formula	symmetry	system	theory	remark	result	experimental value
WRe2Al	Fm-3m	-	r2SCAN	-	density 16.44 g/cm³; energy above competing phases 45 meV/atom; cohesive energy 6.77 eV/atom; states at Fermi level 0.46 per eV per atom	-
monoclinic CoCr3NbTa	P2/m	1 + 1 superlattice	PBEsol	-	density 10.31 g/cm³; mean distance to the nearest neighbour 2.511 Å; lattice constant a 4.903 Å; lattice constant b 4.723 Å; lattice constant c 6.809 Å; β of the conventional cell 92.92 °	-
amorphous Ti80Zn20 oxide	-	-	r²SCAN+rVV10	a learned potential made the glass	density 4.197 g/cm³; Young's modulus 112.429 GPa; mean coordination of the cations 5.389; mean bond length 1.946 Å; formation energy -3.057 eV/atom	-
triclinic Cs16F42H4La8ORb8	P1	-	r2SCAN	-	density 4.08 g/cm³; energy above competing phases 43 meV/atom; cohesive energy 4.44 eV/atom	-
a-As0.09Se0.91	-	-	r²SCAN+rVV10	a learned potential made the glass	density 4.25 g/cm³	-
trigonal AgO6ScTe2	P-3m1	-	r2SCAN	-	density 4.60 g/cm³; energy above competing phases 131 meV/atom; cohesive energy 4.41 eV/atom	-
trigonal COsTa	P3	-	r2SCAN	-	density 17.47 g/cm³; energy above competing phases 35 meV/atom; cohesive energy 8.32 eV/atom; states at Fermi level 0.41 per eV per atom	-
monoclinic BaCaO4Zn2	P21/c	-	r2SCAN	-	density 5.51 g/cm³; energy above competing phases 66 meV/atom; cohesive energy 4.58 eV/atom	-
orthorhombic Al3Cu2Rh	Cmmm	-	r2SCAN	-	density 6.605 g/cm³; mean distance to the nearest neighbour 2.565 Å; lattice constant a 4.152 Å; lattice constant b 12.47 Å; lattice constant c 3.020 Å; mean distance from the Cu site to its 8 nearest neighbours 2.566 Å	-
OsPTe	P21/c	-	r2SCAN	-	density 10.26 g/cm³; energy above competing phases -53 meV/atom; cohesive energy 5.00 eV/atom	-
trigonal AuScTe2	P-3m1	-	r²SCAN+rVV10	-	density 8.09 g/cm³; energy above competing phases 157 meV/atom; cohesive energy 4.02 eV/atom	-
Ta6IrPd	I4/mmm	-	r2SCAN	-	density 16.81 g/cm³; mean distance to the nearest neighbour 2.805 Å; lattice constant a 4.632 Å; lattice constant c 12.74 Å; mean distance from the Ta site to its 14 nearest neighbours 2.999 Å	-
a-Ta0.62Hf0.17Ge0.11Si0.1O2.31	-	-	r²SCAN+rVV10	a learned potential made the glass	density 6.78 g/cm³	-
SiTiOx glass (Si:Ti = 88:12)	-	-	r²SCAN+rVV10	a learned potential made the glass	density 2.378 g/cm³; Young's modulus 68.557 GPa; mean coordination of the cations 4.040; mean bond length 1.647 Å; formation energy -2.997 eV/atom	-
orthorhombic C4Fe5Sc2	Fmmm	-	r2SCAN	-	density 6.16 g/cm³	-
BaTa4O11	P6322	-	r2SCAN	-	density 8.00 g/cm³; energy above competing phases 12 meV/atom; cohesive energy 7.26 eV/atom	-
CoSi	R-3m	-	PBEsol	-	density 6.067 g/cm³; mean distance to the nearest neighbour 2.258 Å; lattice constant a 3.727 Å; lattice constant c 11.88 Å; mean distance from the Co site to its 4 nearest neighbours 2.298 Å	CoSi (cubic, P213): density 6.65 g/cm³
monoclinic Ga2Hf7O6	C2/m	-	r2SCAN	-	density 11.64 g/cm³; mean distance to the nearest neighbour 2.221 Å; lattice constant a 18.17 Å; lattice constant b 3.182 Å; lattice constant c 7.615 Å; β of the conventional cell 105.9 °	-
tetragonal Au2In2La	P4/nmm	-	r2SCAN	-	density 10.5 g/cm³	-
rhombohedral Ag6In	R-3	-	r2SCAN	elastically unstable	density 10 g/cm³	-
a-W0.59Mo0.33Ta0.08	-	-	r2SCAN	a learned potential made the glass	density 15.526 g/cm³; mean coordination 12.82; mean bond length 2.900 Å; formation energy 0.370 eV/atom	-
tetragonal In17N12	P-4m2	-	r²SCAN+rVV10	-	density 6.94 g/cm³; energy above competing phases 32 meV/atom; cohesive energy 3.63 eV/atom; states at Fermi level 0.08 per eV per atom	-
trigonal CdHgS6Zn4	P3m1	-	HSE06	-	density 4.866 g/cm³; mean distance to the nearest neighbour 2.390 Å; lattice constant a 3.935 Å; lattice constant c 19.52 Å; mean distance from the S site to its 4 nearest neighbours 2.423 Å	-
trigonal palladium(IV) oxide	P-3m1	-	r²SCAN+rVV10	-	density 6.89 g/cm³; energy above competing phases 32 meV/atom; cohesive energy 3.85 eV/atom	PdO2 (rutile, P42/mnm): density 7.44 g/cm³ (powder, pycnometric)